Calculated properties

With r2SCAN, we obtain for tetragonal F2 Mn2 O1 Se2 Sr2 in I4/mmm, tetragonal a bulk modulus B_0 of 69 GPa. With r2SCAN, we obtain for Zn2SeS in P-4m2 (at 600 K) a median mean free path of heat-carrying phonons of 120 nm, a median v_g of heat-carrying phonons of 2.6 km/s and a thermal-conductivity-weighted median phonon lifetime of 35 ps. Calculations on a sulfur monovacancy (V_S) in orthorhombic Al2 Mg1 S4 in Pnma, orthorhombic (Wyckoff position 8d at (0.16, 0.5, 0.24), chemical potential limit that minimizes the defect formation energy) with r2SCAN with HSE06 band edges (remark: further charges may be stable) yield an E_f(q = +2, E_F = E_VBM) of -2.85 eV, an E_f(q = +1, E_F = E_VBM) of -0.45 eV, an E_f(q = 0, E_F = E_VBM) of 1.89 eV, an E_f(q = -1, E_F = E_VBM) of 5.77 eV and an E_f(q = -2, E_F = E_VBM) of 10.07 eV. Calculations on hexagonal Ge2 La1 Pd3 in P63/mmc, hexagonal with r2SCAN yield a ΔH_f of -0.8 eV per atom. Calculations on tetragonal Fe1 Rh2 Zn1 in I4/mmm, tetragonal with r2SCAN yield a largest atom-resolved magnetic moment of 3.41 μ_B, a saturation magnetic polarisation J_s of 1.00 T, an unsigned degree of spin polarisation at E_F of 16 % and an energy change from FM to the most stable non-FM ordering of 67 meV per magnetic atom. Calculations on monoclinic In2 Ni4 Y3 in C2/m, monoclinic with r2SCAN yield a shear modulus μ of 33.3 GPa, a tensile modulus of 89.3 GPa, a transverse contraction ratio of 0.34, a ρ of 6.98 g cm⁻³, a bulk modulus of elasticity of 90.6 GPa and a universal elastic anisotropy (A_U) of 0.51. With r2SCAN, we obtain for tetragonal Mg1 Ni2 P2 in I4/mmm, tetragonal a Ni NQCC (absolute value) of 2.96 MHz, a highest Ni NQR frequency of 1.48 MHz, an EFG tensor eigenvalue V_zz for P of 3.36 ×10²¹ V/m² and an EFG asymmetry (P) of 0.00. With r2SCAN+rVV10, we obtain for monoclinic Se1 Si1 in C2/m, monoclinic a near-Fermi-level density of states (DOS, window half-width ≈ 0.2 eV) of 0.034 states/eV per atom. With r2SCAN, we obtain for orthorhombic Hf1 Ir1 Ni1 Pt1 in Pmmm, orthorhombic an unscreened Drude plasma energy of 4.07 eV, a lowest bare plasma energy over all polarisations of 3.48 eV, a position of the lowest plasmon resonance of 14.06 eV, a percentage of solar radiation absorbed by an opaque slab of 45 %, a daylight transmission at 10 nm thickness of 15 % and a hyperbolic window width of 0.00 eV. With r2SCAN, we obtain for BeSO4 in I-4 an ε(0) of 4. Calculations on the Mössbauer hyperfine parameters of 119Sn in tetragonal As1 Pt4 Sn3 Sr2 in P-4m2, tetragonal with r2SCAN yield an average Mössbauer isomer shift (IS) referenced to CaSnO3 or SnO2 of 1.74 mm/s. With r2SCAN, we obtain for YPt3Ga2 in P63/mmc a density of states at the Fermi level of 0.33 per eV per atom. With r2SCAN, we obtain for tetragonal Au3 Ni1 in P4/mmm, tetragonal a ρ_0λ within the basal plane of 10.48 10⁻¹⁶ Ω m² and a product of resistivity and electron mean free path along the c direction of 10.16 10⁻¹⁶ Ω m². Calculations on monoclinic Bi6 Y5 Zr1 in C2/m, monoclinic with r2SCAN+rVV10 yield an Y 4d orbital occupancy per atom of 2.0, a Zr 4d orbital occupancy per atom of 2.8, a band center ε_4d − E_F of occupied Zr states of -2.59 eV, a Bi 6s orbital occupancy per atom of 1.6, a band center ε_6s − E_F of occupied Bi states of -11.26 eV and a Bi 6p orbital occupancy per atom of 3.8. Calculations on orthorhombic Ag1 Ru2 Y6 in Immm, orthorhombic with r2SCAN yield a real part ε_1 of the complex permittivity for 633 nm light of -1.2 and an imaginary part of the dielectric function at 633 nm of 21. Calculations on NbMoGaC in P-3m1 with r2SCAN yield a plasma frequency ω_p of 4.35 eV, a root mean square (RMS) electron velocity on the Fermi surface of 4.56 ×10⁵ m/s, a product of electrical resistivity ρ and carrier mean free path λ of 12.9 ×10⁻¹⁶ Ω m², a lowest Drude plasma frequency of 1.62 eV, a ħω_p (max) of 5.20 eV and a figure of merit ρλ along the optimal transport axis of 9.18 ×10⁻¹⁶ Ω m². With LDA, we obtain for triclinic Br1 Cl3 Cs1 O1 V1 in P1, triclinic (biaxial ε_∥ = -1%, (100) plane) a volume of 25 A^3/atom. Calculations on orthorhombic La1 Ni4 Zn1 in Cmmm, orthorhombic with r2SCAN yield a R(450 nm) of 55 %, a R(550 nm) of 61 %, a R(633 nm) of 64 % and a R(650 nm) of 64 %. Calculations on rhombohedral Cr7 Ni1 O12 in R3c, rhombohedral with HSE06 yield a theoretical energy gap of 0.5 eV. With PBEsol, we obtain for rhombohedral Cu1 In1 O6 Si2 in R3, rhombohedral ((0001) in-plane biaxial strain of +1%, no out-of-plane cell relaxation) an energy relative to the unstrained structure of 2.839 meV per atom and a mean biaxial stress (tension positive) of 5.075 GPa. Calculations on tetragonal Au1 Co2 Ta2 in P4/mbm, tetragonal with r2SCAN yield a largest spin magnetic moment in an atom-centered sphere of 0.92 μ_B, a mean spin-splitting energy over the uppermost 1 eV of the occupied bands of 0.079 eV, a splitting between spin-up and spin-down bands averaged over the bottom 1 eV of empty states of 0.077 eV and an E(best non-AM order) − E(best AM order) of 7.4 meV per magnetic atom. With HSE06, we obtain for orthorhombic Ba1 O3 Ti1 in C2221, orthorhombic a theoretical E_g (direct) of 3.60 eV and a theoretical E_gap with SO coupling of 3.60 eV. In the lab, Ba1 O3 Ti1 (P4mm) shows a smallest direct gap of 3.05 eV (298 K, optical absorption) and a band gap of 3.05 eV (approximate value). Calculations on Hf2Fe3Ge in R-3m with r2SCAN yield a Hf 5d partial density of states at the Fermi level per eV per Hf atom of 0.42, a Fe 3d partial density of states at the Fermi level per eV per Fe atom of 0.36, a Ge 4s partial density of states at the Fermi level per eV per Ge atom of 0.013 and a Ge 4p partial density of states at the Fermi level per eV per Ge atom of 0.14. Calculations on electron transport in rhombohedral ordered Bi2Te1.5Se1.5 in R3m, rhombohedral with r2SCAN+SOC (remark: The undoped crystal's own electrons and holes change the coefficient by 10 μV/K or more up to 10¹⁹ per cm³ at 300 K, up to 10¹⁹ at 600 K and up to 10²⁰ at 900 K, and the second set's often at heavier doping and lower temperature too. Those values, of which some even have their sign reversed, hang on the gap, and on giving electrons and holes the same relaxation time. r2SCAN usually makes a gap too narrow. HSE06 gives these bands a gap of 0.17 eV) yield a Seebeck coefficient S at T = 900 K and doping concentration 1e+20 cm⁻³ of -122 μV/K. With r2SCAN with HSE06 band edges, we obtain for indium replacing cadmium (In_Cd) in monoclinic Cd1 Cu2 Ge1 S3 Se1 in Cm, monoclinic (at the allowed chemical potentials that minimize its formation energy) an E_f(q = +1, E_F = E_VBM) of -0.32 eV, an E_f(q = 0, E_F = E_VBM) of 1.07 eV and an E_f(q = -1, E_F = E_VBM) of 2.95 eV. Calculations on MgNiP in Pnma with r2SCAN yield a volume-specific absorption cross-section σ_abs/V of a small sphere in H₂O (400–700 nm) of 12 μm²/μm³ and a volume-specific absorption cross-section σ_abs/V of a small sphere in H₂O (700–1350 nm) of 12 μm²/μm³. Calculations on hexagonal Ba1 Li1 Sb1 in P63/mmc, hexagonal with r2SCAN+rVV10 yield a F_vib including zero-point energy at 50 K of 27 meV per atom, a F_vib including zero-point energy at 100 K of 21 meV per atom, a F_vib including zero-point energy at 200 K of -4 meV per atom, a F_vib including zero-point energy at 298 K of -40 meV per atom, a F_vib including zero-point energy at 600 K of -192 meV per atom and a F_vib including zero-point energy at 1000 K of -453 meV per atom. With r2SCAN, we obtain for monoclinic Al3 Au6 Cu1 in P21/m, monoclinic a Cu 3d partial density of states at the Fermi level per eV per Cu atom of 0.091, an Au 5d partial density of states at the Fermi level per eV per Au atom of 0.073 and an Al 3p partial density of states at the Fermi level per eV per Al atom of 0.34. With PBEsol, we obtain for orthorhombic Ba2 O4 Pb1 Sr1 in Cmmm, orthorhombic a bulk modulus B_0 of 86 GPa. Calculations on trigonal As1 Cl1 S1 in P3m1, trigonal (keeping the SbSCl lattice) with rev-vdW-DF2 yield a minimum optical phonon frequency ω_min at the Γ point (imaginary modes negative) of -26.61 cm⁻¹. With r2SCAN, we obtain for AuRhS2 in C2/c (at 300 K) a single-grain lattice thermal conductivity κ_l (a axis, 100 nm grain) of 4.9 W/mK, a lattice contribution to the thermal conductivity along b within one grain of size 100 nm of 8.6 W/mK and a κ_L along c in a single 100 nm grain of 8.2 W/mK. Calculations on lead replacing tin (Pb_Sn) in tetragonal Mg1 Mn1 Sn1 in P4/nmm, tetragonal (1-in-8 replacement) with r2SCAN yield a near-Fermi-level density of states (DOS, window half-width ≈ 0.4 eV) of 0.427 states/eV per atom, a spin polarization near the Fermi level of -28.71 %, a total spin moment per cell of 31.05 μ_B and a largest single-site spin moment (m_max) of 4.091 μ_B.